{"formula": "CsRbGeSe2S", "sg": "C2/m", "xc": "r2SCAN+rVV10", "distance to the convex hull [meV/atom]": 0.0, "cohesive energy per atom [eV per atom]": 3.44, "calculated density [g cm⁻³]": 3.95}
{"formula": "Cs3TbBi2Te6", "sg": "C2/m, No. 12", "xc": "r2SCAN+rVV10", "remark": "4f levels left out", "distance to the convex hull [meV/atom]": 4, "calculated density [g cm⁻³]": 6.02, "ΔEf with SOC [eV per atom]": -1.005}
{"formula": "AgCuCd2F8", "sg": "P-1, No. 2", "xc": "r2SCAN+U", "distance to the convex hull [meV/atom]": 31, "calculated density [g cm⁻³]": 5.88}
{"formula": "CuSc2B4O10", "sg": "P21/c, No. 14", "xc": "r2SCAN+U", "distance to the convex hull [meV/atom]": 10, "calculated density [g cm⁻³]": 4.16}
{"formula": "C13H11NOS", "sg": "P21, No. 4", "xc": "r2SCAN+rVV10", "distance to the convex hull [meV/atom]": 172, "cohesive energy per atom [eV per atom]": 5.14, "calculated density [g cm⁻³]": 1.48}
{"formula": "Cs2SnSe3", "sg": "C2/m", "xc": "r2SCAN+rVV10", "distance to the convex hull [meV/atom]": 0.0, "cohesive energy per atom [eV per atom]": 3.30, "calculated density [g cm⁻³]": 4.38, "ΔEf with SOC [eV per atom]": -1.110}
{"formula": "Ba2CeReO6", "sg": "C2/m", "xc": "r2SCAN+U", "distance to the convex hull [meV/atom]": 10, "calculated density [g cm⁻³]": 7.56}
{"formula": "NH4PbI3", "sg": "Pnma, No. 62", "xc": "r2SCAN+rVV10", "distance to the convex hull [meV/atom]": 2, "cohesive energy per atom [eV per atom]": 2.98, "calculated density [g cm⁻³]": 4.79, "ΔEf with SOC [eV per atom]": -0.543}